Calculated properties

Task: estimate the r2SCAN meta-GGA result for O5Sb2Sn2 (C2221).
Answer: unit cell volume (144 atoms) 2330 Å³

Q: What does r2SCAN+SOC give for Au4W (R-3m)?
A: The unit cell volume (hexagonal axes) is 254.4 Å³, the number of atoms in the cell is 15 and the volume per atom is 16.96 Å³.

Q: What does r2SCAN+rVV10 give for AuBi2Cs5 (R-3m)?
A: The unit cell volume (hexagonal axes) is 1104 Å³ and the number of atoms in the cell is 24.

Q: What does HSE12 give for Dy2Pt3ReSi4 (P-4m2)?
A: The unit cell volume (10 atoms) is 169.4 Å³.

Task: estimate the r2SCAN+rVV10 result for BaLiP (P-6m2).
Answer: unit cell volume (Z = 1) 75.36 Å³

Task: estimate the SevenNet-l3i5 (machine-learned potential) result for GeTi2SnO6 (Fm-3m).
Answer: unit cell volume 479.7 Å³, number of formula units Z 4 and volume per atom 11.99 Å³

Task: estimate the PET-OMat-S (machine-learned potential) result for Cu2F5Li (Cmcm).
Answer: unit cell volume 400.7 Å³, number of formula units Z 4 and volume per atom 12.52 Å³

Q: What does r2SCAN meta-GGA give for Li8MgNp2O12 (P-1)?
A: The unit cell volume (Z = 1) is 230.9 Å³.

Task: estimate the PET-OMat-S (machine-learned potential) result for HfRhPdZn (I-4m2).
Answer: unit cell volume (8 atoms) 126.5 Å³

Task: estimate the r2SCAN+D3(BJ)-ATM result for GaHf2O (R3m).
Answer: unit cell volume (hexagonal axes, Z = 3) 182.3 Å³

Q: What does r2SCAN+rVV10 give for RbGaGe4Se10 (P-1)?
A: The unit cell volume (Z = 2) is 978.2 Å³.

Q: What does PET-OMat-S (machine-learned potential) give for MgPb4Se3Te2 (R-3m)?
A: The unit cell volume (hexagonal axes, 30 atoms) is 906.0 Å³.

Task: estimate the r2SCAN meta-GGA result for MnSSeZn (R3m).
Answer: unit cell volume (hexagonal axes, Z = 3) 265.9 Å³

Task: estimate the MACE-MPA-0 (machine-learned potential) result for HgSeTeZn (Pmn21).
Answer: unit cell volume 238.6 Å³, number of formula units Z 2 and volume per atom 29.82 Å³

Q: What does DFT (PBEsol) give for LaNb3O9 (Pmma)?
A: The unit cell volume (Z = 4) is 721.8 Å³ and the volume per atom is 13.88 Å³.

Task: estimate the PBE+D3(BJ) result for BaLi2S2 (P-3m1).
Answer: unit cell volume (5 atoms) 111.4 Å³

Q: What does r2SCAN+rVV10 give for CsSe4Sm (P4/nbm)?
A: The unit cell volume (12 atoms) is 358.9 Å³ and the volume per atom is 29.91 Å³.

Q: What does r2SCAN meta-GGA give for Li2O5Pd2 (P21/m)?
A: The unit cell volume (Z = 2) is 194.6 Å³.

Q: What does DFT (PBEsol) give for La7N2Sn3 (Cmmm)?
A: The unit cell volume is 631.7 Å³ and the number of atoms in the cell is 24.

Task: estimate the r2SCAN+rVV10 result for Cs2Na2OAt2 (I4/mmm).
Answer: unit cell volume 500.7 Å³ and number of atoms in the cell 14

Task: estimate the DFT-LDA result for Cd3Se2Te (I-4m2).
Answer: unit cell volume (Z = 2) 353.4 Å³

Task: estimate the MACE-MPA-0 (machine-learned potential) result for Mg6PdRh2 (P-3m1).
Answer: unit cell volume (Z = 1) 154.7 Å³ and volume per atom 17.19 Å³

Task: estimate the r2SCAN meta-GGA result for Co2KSi2 (I4/mmm).
Answer: unit cell volume (10 atoms) 184.3 Å³

Task: estimate the r2SCAN meta-GGA result for Al2SeSi (I-42d).
Answer: unit cell volume (16 atoms) 374.9 Å³ and volume per atom 23.43 Å³